At the DFT-HSE06 level, Pt16BiSb [C2/m] shows a conventional cell volume (36 atoms) of 570.1 Å³. At the DFT-r2SCAN level, Ca3RhGa3 [#12] shows a conventional cell volume (Z = 4) of 654.1 Å³ and a volume per atom of 23.36 Å³. At the DFT-PBEsol level, BaFeO3 [#194] shows a conventional cell volume (10 atoms) of 130.9 Å³ and a volume per atom of 13.09 Å³. According to DFT-r2SCAN, Y3LuAl4 [#229] has a conventional cell volume of 366.4 Å³, a number of atoms in the cell of 16 and a volume per atom of 22.90 Å³. According to MACE-MPA-0+D3(BJ) (machine-learned potential), arsenic(III) fluoride [#40] (remark: doubtful: it relaxed to a cell whose proportions differ from the given one's by over 8%) has a conventional cell volume of 289.6 Å³ and a number of atoms in the cell of 16. According to DFT-r2SCAN, Y4N3 [#166] has a conventional cell volume (hexagonal axes) of 364.4 Å³ and a number of formula units Z of 3. At the DFT-r2SCAN level, Sc3Cu3Zn [#63] shows a conventional cell volume of 479.4 Å³ and a number of atoms in the cell of 28. According to DFT-HSE06, Mg10Ag12CdPb [C2/m] has a conventional cell volume (48 atoms) of 906.8 Å³ and a volume per atom of 18.89 Å³. According to DFT-r2SCAN, stannite Cu2HgSnSe4 [I-42m] has a conventional cell volume (Z = 2) of 394.9 Å³. According to DFT-PBEsol, VSbO5 [#6] has a conventional cell volume of 88.64 Å³, a number of atoms in the cell of 7 and a volume per atom of 12.66 Å³. At the SevenNet-0 (machine-learned potential) level, HfZrSi2O8 [#119] shows a conventional cell volume of 267.6 Å³ and a number of formula units Z of 2. According to DFT-r2SCAN, Ni6CuAl5 [Immm] has a conventional cell volume (24 atoms) of 277.9 Å³.